Simulation summary

Ta3CuS6 (#36) by DFT (r2SCAN) -> net moment per formula unit 0.00 μB
SrTiF4 (I41/amd) by r2SCAN+U -> total magnetic moment 2.00 μB per formula unit
Co2Fe3 (#12) by DFT (PBE) (remark: another spin order may be lower) -> total magnetic moment per formula unit 11.32 μB
NiEuSi3 (#107) by BEEF-vdW -> magnetic moment 6.66 μB/formula unit
Fe3V4LiO12 (#148) by DFT (r2SCAN) (remark: another spin order may be lower) -> total spin moment 15.10 μB/formula unit
Gd2CoAl4Ge2 (I4/mmm) by DFT (r2SCAN) (remark: other calculations of this phase find no net moment) -> total spin moment per formula unit 14.38 μB
SnHgCs2S4 (#12) by r2SCAN+rVV10 -> net magnetic moment per f.u. 0.00 μB
Al3Pt2Pr (#12) by DFT (r2SCAN) (remark: 4f moments left out) -> total magnetic moment 0.00 μB per formula unit
TlZnPO4 (thallium zinc phosphate) (#4) by DFT (r2SCAN) -> total magnetic moment 0.00 μB per formula unit
Mg2CeLa (Fm-3m) by WC (remark: another spin order may be lower) -> magnetic moment 0.94 μB/formula unit
AgAuS (Pbcm) by r2SCAN+rVV10 -> magnetic moment 0.00 μB per formula unit
BaF6 (I41/amd) by r2SCAN+rVV10 -> total magnetic moment per formula unit 0.00 μB